First-principles data

Formula  Method  Interfacial energy per unit area (γ_int) [J/m^2]
CoSi2/Si(111), with Y segregated at the interface  r²SCAN  0.42
PdSb/ZnTe(001)  r²SCAN  0.74
TiSi/Si(111), with Al segregated at the interface  r²SCAN  1.28
LaSi2/In2AsP(001)  r²SCAN  -0.58
ScIr2 on α-Ga2O3(0001)  r²SCAN  -0.49
Li/diamond(100)  r²SCAN  2.53
Rh2Si/Si(100), with Ir segregated at the interface  r²SCAN  0.20
Sc3Si5 on Si(110)  r²SCAN  0.87
VPt2/AlN(10-10)  r²SCAN  2.45
TiB/Ge(110)  r²SCAN  1.23
Zr3Si2/Si(111), with Te segregated at the interface  r²SCAN  0.96
HfGa2 on ZnO(000-1)  r²SCAN  -2.50
PdSi/4H-SiC(000-1)  r²SCAN  1.54
Sc/ZnO(10-10)  r²SCAN  -9.99
Ni/InGaAs2(001)  r²SCAN  0.67
Ni2In3/diamond(111)  r²SCAN  3.92